BrCa$_{2}$N$_{2}$ [#15]; r2SCAN; plasma frequency 2.49 eV; rms Fermi velocity 4.17 ×10⁵ m/s; resistivity times mean free path 39.6 ×10⁻¹⁶ Ω m²; lowest plasma frequency 0.44 eV; highest plasma frequency 3.96 eV; resistivity times mean free path along best axis 16.4 ×10⁻¹⁶ Ω m²
Ge$_{2}$Rh$_{3}$Zr [#194]; r2SCAN; plasma frequency 3.72 eV; rms Fermi velocity 5.29 ×10⁵ m/s; resistivity times mean free path 19.9 ×10⁻¹⁶ Ω m²; lowest plasma frequency 2.15 eV; highest plasma frequency 4.29 eV; resistivity times mean free path along best axis 15.3 ×10⁻¹⁶ Ω m²
ZrPd5Au6 [Cmmm]; r2SCAN; plasma frequency 3.97 eV; rms Fermi velocity 5.02 ×10⁵ m/s; resistivity times mean free path 17.0 ×10⁻¹⁶ Ω m²; lowest plasma frequency 3.55 eV; highest plasma frequency 4.26 eV; resistivity times mean free path along best axis 15.1 ×10⁻¹⁶ Ω m²
MgNi [Pm-3m]; r2SCAN; plasma frequency 6.15 eV; rms Fermi velocity 8.11 ×10⁵ m/s; resistivity times mean free path 10.8 ×10⁻¹⁶ Ω m²; spin polarisation of current 48 %
Ce$_{2}$GeIr$_{4}$Si$_{3}$ [#115]; r2SCAN; plasma frequency 3.10 eV; rms Fermi velocity 3.06 ×10⁵ m/s; resistivity times mean free path 18.7 ×10⁻¹⁶ Ω m²; lowest plasma frequency 0.98 eV; highest plasma frequency 3.73 eV; resistivity times mean free path along best axis 13.1 ×10⁻¹⁶ Ω m²
Fe$_{14}$MnV [#65]; r2SCAN; plasma frequency 4.49 eV; rms Fermi velocity 3.80 ×10⁵ m/s; resistivity times mean free path 11.3 ×10⁻¹⁶ Ω m²; lowest plasma frequency 4.37 eV; highest plasma frequency 4.60 eV; resistivity times mean free path along best axis 10.0 ×10⁻¹⁶ Ω m²
SrFe3Ge2 [P63/mmc]; r2SCAN; plasma frequency 4.24 eV; rms Fermi velocity 4.79 ×10⁵ m/s; resistivity times mean free path 14.4 ×10⁻¹⁶ Ω m²; lowest plasma frequency 1.51 eV; highest plasma frequency 5.08 eV; resistivity times mean free path along best axis 10.2 ×10⁻¹⁶ Ω m²
CaPt2Si2 [P4/nmm]; r2SCAN; plasma frequency 4.95 eV; rms Fermi velocity 6.37 ×10⁵ m/s; resistivity times mean free path 13.0 ×10⁻¹⁶ Ω m²; lowest plasma frequency 2.17 eV; highest plasma frequency 5.86 eV; resistivity times mean free path along best axis 9.23 ×10⁻¹⁶ Ω m²
AuLa$_{4}$Zn$_{3}$ [#123]; r2SCAN; plasma frequency 3.84 eV; rms Fermi velocity 4.17 ×10⁵ m/s; resistivity times mean free path 17.3 ×10⁻¹⁶ Ω m²; lowest plasma frequency 2.82 eV; highest plasma frequency 4.26 eV; resistivity times mean free path along best axis 14.5 ×10⁻¹⁶ Ω m²
GaMg$_{5}$Ni$_{6}$ [#71]; r2SCAN; plasma frequency 5.20 eV; rms Fermi velocity 6.42 ×10⁵ m/s; resistivity times mean free path 12.9 ×10⁻¹⁶ Ω m²; lowest plasma frequency 4.84 eV; highest plasma frequency 5.38 eV; resistivity times mean free path along best axis 12.1 ×10⁻¹⁶ Ω m²
PRhTi [#62]; r2SCAN; plasma frequency 1.12 eV; rms Fermi velocity 2.30 ×10⁵ m/s; resistivity times mean free path 95.3 ×10⁻¹⁶ Ω m²; lowest plasma frequency 1.04 eV; highest plasma frequency 1.21 eV; resistivity times mean free path along best axis 86.7 ×10⁻¹⁶ Ω m²
Mg4HfPd5 [P4/mmm]; r2SCAN; plasma frequency 5.70 eV; rms Fermi velocity 6.61 ×10⁵ m/s; resistivity times mean free path 10.9 ×10⁻¹⁶ Ω m²; lowest plasma frequency 5.56 eV; highest plasma frequency 5.97 eV; resistivity times mean free path along best axis 10.5 ×10⁻¹⁶ Ω m²